Calculated properties

At the r2SCAN meta-GGA level, Sc₆Ru₅Ga in #71 shows a volume-specific absorption cross-section σ_abs/V of a small sphere in H₂O (400–700 nm) of 15 μm²/μm³ and a volume-specific absorption cross-section σ_abs/V of a small sphere in H₂O (700–1350 nm) of 6.4 μm²/μm³.
At the r2SCAN meta-GGA level, a (101)-oriented Zr₂N surface in #136 shows a work function φ of 3.0 eV.